| formula | space group | case | method | volume [Å³ per atom] |
|---|---|---|---|---|
| monoclinic Cd2PbSeSnTe3 | Pm | - | HSE06 hybrid DFT | 34 |
| AlBNP | P3m1 | +1.5% biaxial strain in the (0001) plane | PET-OMAD-S (machine-learned potential) | 12 |